DFT results

Q: What does r²SCAN give for K<sub>3</sub>TmP<sub>2</sub>O<sub>8</sub> (P2<sub>1</sub>/m)?
A: The low-frequency dielectric constant is 8.7.

Q: What does GAM give for H<sub>4</sub>SnNBr<sub>3</sub> (R3) (remark: doubtful)?
A: The low-frequency dielectric constant is 9.8.

Task: estimate the r²SCAN result for Sr(IO3)2·H2O (C2/c) (remark: has imaginary modes).
Answer: low-frequency dielectric constant 10.8

Task: estimate the r2SCAN and r2SCAN+rVV10 result for C<sub>4</sub>H<sub>4</sub>Li<sub>2</sub>O<sub>6</sub> (C222<sub>1</sub>).
Answer: low-frequency dielectric constant 3.8

Task: estimate the r²SCAN result for double perovskite ScSr<sub>2</sub>SbO<sub>6</sub> (P2<sub>1</sub>/c).
Answer: low-frequency dielectric constant 19.4
Experiment gives ScSr2SbO6 (tetragonal) a static permittivity of 12.5 (at 1 MHz).

Q: What does r²SCAN give for TiAg<sub>3</sub>LiSe<sub>2</sub>S<sub>2</sub> (Cmm2)?
A: The low-frequency dielectric constant is 17.0.

Q: What does r2SCAN+D3(BJ) give for Au2N2C2SO (Pm)?
A: The low-frequency dielectric constant is 5.1.

Q: What does r²SCAN give for Ca<sub>5</sub>P<sub>3</sub>O<sub>12</sub>F (P6<sub>3</sub>/m)?
A: The low-frequency dielectric constant is 9.8.
In experiments on Ca5P3O12F (P63/m), the static permittivity is 9.5 (fluorapatite, single crystal, in the basal plane, at 1 kHz, melt-grown, 5 wt% CaF2 deficient).

Q: What does r²SCAN give for Sn<sub>3</sub>Ca<sub>2</sub>O<sub>8</sub> (R-3m)?
A: The low-frequency dielectric constant is 8.4.

Q: What does r2SCAN+U and HSE06 give for Mg2FeTa2O8 (C2/c)?
A: The low-frequency dielectric constant is 13.9.

Q: What does GGA-PBEsol give for Ga<sub>2</sub>Al<sub>2</sub>SrBaO<sub>8</sub> (P-3) (+0.5% biaxial strain in the (0001) plane)?
A: The low-frequency dielectric constant is 25.6.

Q: What does r2SCAN+U and HSE06 give for spinel Cr<sub>2</sub>CdO<sub>4</sub>?
A: The low-frequency dielectric constant is 9.9.

Task: estimate the r2SCAN and HSE06 result for IrCaSiO<sub>6</sub> (P-31c).
Answer: low-frequency dielectric constant 13.7

Task: estimate the r2SCAN+U and HSE06 result for CrAlInF<sub>6</sub> (C2).
Answer: low-frequency dielectric constant 10.8

Task: estimate the GGA-PBEsol result for CsSiH2 (C2).
Answer: low-frequency dielectric constant 5.9

Q: What does r²SCAN give for NH<sub>4</sub>CsF<sub>2</sub> (Pnma)?
A: The low-frequency dielectric constant is 7.6.

Q: What does r²SCAN give for kyanite (Al<sub>2</sub>SiO<sub>5</sub>) (P-1)?
A: The low-frequency dielectric constant is 8.1.
Measurements on it find a static permittivity of 7.8 (kyanite, at 1 MHz).

Q: What does r2SCAN+U, with HSE06's ε∞ give for ScMoB<sub>2</sub>O<sub>6</sub> (R-3)?
A: The low-frequency dielectric constant is 9.5.

Task: estimate the r²SCAN result for Mg4GeSi (P4/mmm).
Answer: low-frequency dielectric constant 19.7

Q: What does r²SCAN give for Al<sub>12</sub>SrO<sub>19</sub> (P6<sub>3</sub>mc)?
A: The low-frequency dielectric constant is 10.7.

Task: estimate the r²SCAN result for Zn<sub>2</sub>Ge<sub>2</sub>AsP<sub>3</sub> (C2).
Answer: low-frequency dielectric constant 12.8

Q: What does r²SCAN give for Sm3Si6N11 (P4bm)?
A: The low-frequency dielectric constant is 13.1.

Task: estimate the r²SCAN result for Cd<sub>4</sub>PbTe<sub>2</sub>Se<sub>3</sub> (Cm).
Answer: low-frequency dielectric constant 11.4

Q: What does r2SCAN and r2SCAN+rVV10 give for TlBr (Cmcm)?
A: The low-frequency dielectric constant is 19.5.
When TlBr (Pm-3m) is measured, the static permittivity is 29.8 (table mostly at 300 K).

Q: What does r²SCAN give for Ca<sub>3</sub>Na<sub>3</sub>P<sub>2</sub>Sb (P-62m) (remark: doubtful)?
A: The low-frequency dielectric constant is 23.2.

Q: What does DFT-LDA give for TaYO<sub>4</sub> (I-4m2)?
A: The low-frequency dielectric constant is 87.8.

Task: estimate the GGA-PBEsol result for Cs2Cd2F4BrCl (I4mm) (on the lattice of Rb2Cd2F4BrCl).
Answer: low-frequency dielectric constant 5.5

Q: What does r²SCAN give for Zn<sub>2</sub>CdMgTeSe<sub>3</sub> (Cm) (+0.75% shear strain between [010] and [001])?
A: The low-frequency dielectric constant is 9.3.

Q: What does r2SCAN and HSE06 give for Cr<sub>4</sub>MgCu<sub>2</sub>S<sub>8</sub> (R-3m)?
A: The low-frequency dielectric constant is 13.0.

Task: estimate the r²SCAN result for MoYB<sub>4</sub> (Pbam).
Answer: low-frequency dielectric constant 35.9

Q: What does GGA-PBEsol give for TiSi<sub>4</sub>C<sub>5</sub> (P3m1)?
A: The low-frequency dielectric constant is 14.3.

Q: What does GGA-PBEsol give for InRhNbLi (F-43m) (remark: doubtful)?
A: The low-frequency dielectric constant is 40.4.